Simulation summary

With r²SCAN+rVV10, we obtain for monoclinic TaNb₂Te₅ in #12 a conventional cell volume (Z = 4) of 850.2 Å³ and a volume per atom of 26.57 Å³. With DFT (PBEsol), we obtain for In5GaSb6 in P-4m2 a conventional cell volume of 404.3 Å³ and a number of atoms in the cell of 12. With DFT (r2SCAN), we obtain for tetragonal Ni₂Cu₄Ag₄Al₅ in #139 a conventional cell volume of 409.2 Å³ and a number of atoms in the cell of 30. Calculations on Rb2Li2CoO4 in P-1 with r²SCAN+U yield a conventional cell volume of 267.8 Å³ and a number of atoms in the cell of 18.